Computed values

PBEsol run on Ti₄Ru₃Cu (Pmmm), on the lattice of Ti4Co3Cu finished: calculated bandgap = 0.00 eV
r2SCAN run on Ba₂Ag₄Au₃In (P-4m2) finished: color coordinate L* = 82, a* = 2, CIELAB yellow-blue coordinate b* = 10, CIELAB chroma = 10
r²SCAN+U run on CuMgMn3O8 (C2/m) finished: magnetisation μ0M = 0.65 T
r²SCAN+rVV10 run on melt-quenched amorphous Te₀.₈Ge₀.₂ (remark: a learned potential made the glass; this method failed its lab check; its conductivities tend to be low) finished: κAF(300 K) = 0.124 W/(m·K), thermal diffusivity D at T = 300 K = 0.110 mm²/s
r²SCAN+rVV10 with HSE06 band edges run on InGa₂As₃ (Cc), Asᵢ center finished: ZPL for capture of a valence-band hole (initial charge state 0) = 0.66 eV, Franck–Condon shift for hole capture at charge 0 = 0.49 eV, average phonon energy ⟨ħω⟩ for hole trapping at a defect of charge 0 = 11 meV, lower bound on the HR factor for hole capture at charge 0 = 44.3, classical hole capture barrier from the configuration coordinate diagram (initial charge 0) = 0.02 eV
HSE06 run on Ag₂Co₂NpS₆ (C2/m) finished: calculated bandgap = 1.09 eV
r2SCAN run on SnSi₂S₆ (C2/c) finished: B/G ratio = 1.47, longitudinal sound velocity = 4.19 km s⁻¹, shear sound velocity = 2.50 km s⁻¹, Debye-averaged speed of sound = 2.77 km s⁻¹, Debye temperature θD = 286 K, minimum lattice contribution to the thermal conductivity = 0.61 W/(m·K)
r2SCAN run on Ga₂MoO₅ (P2₁/c) finished: net magnetization = 0.00 μ_B/atom
r2SCAN run on Sr₆MgIn₅ (Immm) finished: intraband plasma frequency = 3.85 eV, vF,rms = 6.26 ×10⁵ m/s, bulk resistivity × electron mean free path = 23.0 ×10⁻¹⁶ Ω m², ωp,min = 3.59 eV, maximum plasma energy ħω_p = 4.02 eV, ρλ along the most favorable axis = 21.1 ×10⁻¹⁶ Ω m²
r²SCAN+rVV10 run on BaAl₂Te₄ (I422) finished: elastic stiffness C11 = 40.1 GPa, elastic stiffness C12 = 17.5 GPa, elastic stiffness C13 = 16.7 GPa, elastic stiffness C33 = 66.8 GPa, elastic stiffness C44 = 20.1 GPa, elastic stiffness C66 = 15.1 GPa
PBE0 run on hafnon (HfSiO₄), F(O)–P(Si) (remark: the host may rearrange around F_O(-1)) finished: association energy for F(O)′ + P(Si)• -> (F(O)–P(Si))× (positive = bound) = 2.08 eV
rev-vdW-DF2 run on PtTe (R-3m), -1.2% uniaxial strain along [1-100] finished: lowest zone-centre optic mode frequency (negative when imaginary) = 88.43 cm^-1
r²SCAN+rVV10 run on Pm-3m ZrRu(100) on P4/nmm SnO(001) finished: shortest nearest-neighbor distance across the interface = 2.51 Å, interface dipole Δ = -0.0808 eV
r²SCAN+rVV10 run on TaN(10-10) (P-6m2) deposited on RbSmS₂(10-14) finished: shortest nearest-neighbor distance across the interface = 2.33 Å, interface dipole Δ = 1.85 eV
r2SCAN run on Mn₂CoGa (Imm2) finished: E_form = -0.24 eV/atom
r²SCAN+rVV10 run on C13H12N4O3S (P21/m) finished: electron effective mass m* = 22.00 m₀